Simulation summary

Task: estimate the r²SCAN result for PdSrAs (I4₁md, tetragonal).
Answer: unit cell volume 280.7 Å³ and number of formula units Z 4

Task: estimate the GFN1-xTB (tight binding) result for Al₂Ga₂In₃P₇ (R3m, rhombohedral).
Answer: unit cell volume (hexagonal axes) 993.0 Å³ and number of atoms in the cell 42

Task: estimate the PBEsol result for ordered Mg₀.₅Zn₀.₅Te₀.₂₅S₀.₇₅ (Cm, monoclinic).
Answer: unit cell volume (16 atoms) 367.8 Å³

Q: What does HSE06+D3 give for SnP2S6 (R3)?
A: The unit cell volume (hexagonal axes) is 580.2 Å³ and the number of formula units Z is 3.

Q: What does r²SCAN give for AlV₃N (Cmcm, orthorhombic)?
A: The unit cell volume (20 atoms) is 239.4 Å³ and the volume per atom is 11.97 Å³.

Q: What does PBE give for Al3InN4 (P3m1)?
A: The unit cell volume is 95.48 Å³, the number of formula units Z is 1 and the volume per atom is 11.94 Å³.

Q: What does SevenNet-0 (machine-learned potential) give for CaSrSn2O6 (P4/mmm)?
A: The unit cell volume is 136.7 Å³ and the number of formula units Z is 1.

Task: estimate the PBE result for Ga₄N (Pm3̄m, cubic).
Answer: unit cell volume 83.55 Å³ and number of formula units Z 1

Q: What does PBEsol give for ordered Al₀.₅In₀.₅N (P4/mmm, tetragonal)?
A: The unit cell volume (4 atoms) is 42.74 Å³.

Task: estimate the r²SCAN result for A15 AuZr₃.
Answer: unit cell volume (Z = 2) 167.1 Å³

Q: What does HSE06 give for GaGd₃O₆ (R3, rhombohedral)?
A: The unit cell volume (hexagonal axes) is 407.2 Å³ and the number of atoms in the cell is 30.

Q: What does revPBE give for cubic gallium phosphide?
A: The unit cell volume (Z = 4) is 173.5 Å³.

Q: What does r2SCAN+rVV10 give for CoVMn₂Mo₂ (C2/m, monoclinic)?
A: The unit cell volume is 148.4 Å³ and the number of atoms in the cell is 12.

Q: What does r²SCAN give for Zr2NiIr (Pmn21)?
A: The unit cell volume (8 atoms) is 141.2 Å³.

Q: What does PBEsol give for Al₂ZnTi (I4/mmm, tetragonal)?
A: The unit cell volume is 124.0 Å³ and the number of formula units Z is 2.

Q: What does r2SCAN+U give for Co₈UO₃₂S₇ (Cmm2, orthorhombic)?
A: The unit cell volume is 1093 Å³ and the number of formula units Z is 2.

Q: What does r2SCAN+U+rVV10 give for copper nitrate (P1̄, triclinic)?
A: The unit cell volume (Z = 1) is 93.96 Å³.

Q: What does PET-MAD-S 1.6+D3(BJ) (machine-learned potential) give for HfSSe (Cm, monoclinic)?
A: The unit cell volume is 430.5 Å³ and the number of formula units Z is 6.

Q: What does PBEsol give for Al₂CuNi (P3m1, trigonal)?
A: The unit cell volume is 52.28 Å³, the number of atoms in the cell is 4 and the volume per atom is 13.07 Å³.

Task: estimate the HSE06 result for AlWO₄ (C2/m, monoclinic).
Answer: unit cell volume 236.1 Å³ and number of formula units Z 4

Q: What does r²SCAN give for Ca₅Li₂F₁₂ (C2/m, monoclinic)?
A: The unit cell volume (Z = 2) is 498.2 Å³ and the volume per atom is 13.11 Å³.

Q: What does PET-OMat-S (machine-learned potential) give for Co₉Zr₂Hf (R3̄m, rhombohedral)?
A: The unit cell volume (hexagonal axes) is 470.1 Å³ and the number of atoms in the cell is 36.

Q: What does LDA give for GaPd₂Zr (Fm3̄m, cubic)?
A: The unit cell volume is 251.5 Å³ and the number of atoms in the cell is 16.

Q: What does PBE give for Li2TaNbO6 (R3)?
A: The unit cell volume (hexagonal axes, 30 atoms) is 345.6 Å³ and the volume per atom is 11.52 Å³.

Task: estimate the r²SCAN result for rhodium silicide (P6₃/mmc, hexagonal).
Answer: unit cell volume (Z = 2) 58.40 Å³ and volume per atom 14.60 Å³

Task: estimate the PBEsol result for GaAu₂Ca₂ (C2/m, monoclinic).
Answer: unit cell volume 224.5 Å³ and number of formula units Z 2

Task: estimate the rev-vdW-DF2 result for WTaS₄ (Cm, monoclinic).
Answer: unit cell volume (Z = 2) 220.9 Å³

Q: What does PBEsol+D3(BJ) give for ordered Cs₀.₅RbNa₁.₅Sb (R3̄m, rhombohedral)?
A: The unit cell volume (hexagonal axes, 24 atoms) is 921.0 Å³ and the volume per atom is 38.38 Å³.

Q: What does PET-OMAD-S (machine-learned potential) give for pyrite-type silica?
A: The unit cell volume (Z = 4) is 88.41 Å³.

Q: What does LAK give for SnNaP (P3m1, trigonal)?
A: The unit cell volume (Z = 1) is 79.67 Å³.

Task: estimate the r2SCAN+rVV10 result for Cu₂NaS₂ (R3̄m, rhombohedral).
Answer: unit cell volume (hexagonal axes, 15 atoms) 264.9 Å³

Task: estimate the rVV10 result for lanthanum hexaboride (Pm3̄m, cubic).
Answer: unit cell volume (Z = 1) 72.10 Å³